Calculations on Bi2InO6 [P42/mnm] with r2SCAN+rVV10 yield a unit cell volume (18 atoms) of 249.8 Å³.

Calculations on Na2MgGeTe4 [No. 121] with r²SCAN yield a unit cell volume (Z = 2) of 481.6 Å³.